{"formula": "LiV₃B₈", "sg": "P6/mmm", "case": "spin-orbit: if heavy", "xc": "linear response in r2SCAN", "total EPC strength": 0.31}